Computed values

We ran r2SCAN+rVV10 on MgPd₃As (Pnma) and found that its net spin moment is 0.0 μB per atom.
We ran r2SCAN+rVV10 on KTiPSe5 (C2/m) and found that its net spin moment is 0.0 μB per atom.
We ran r2SCAN meta-GGA on LaMn₁₂C₆ (R3̄m) and found that its net spin moment is 0.3 μB per atom.
We ran rev-vdW-DF2 on La₃CuS₅ (P6₃/mcm) and found that its net spin moment is 0.0 μB per atom.
We ran r2SCAN meta-GGA on HfFeSi₃ (Immm) (remark: the magnetic order is undecided) and found that its net spin moment is 0.0 μB per atom.
When Pb₂Te₇O₁₆ (P3) is calculated with HSE06 hybrid DFT, the net spin moment is 0.0 μB per atom.
When Fe₅Ga₃Ge₂ (Cmcm) is calculated with r2SCAN meta-GGA, the net spin moment is 0.0 μB per atom.
We ran r2SCAN meta-GGA on Mg₂Ru₂Ga (P4/mbm) and found that its net spin moment is 0.3 μB per atom.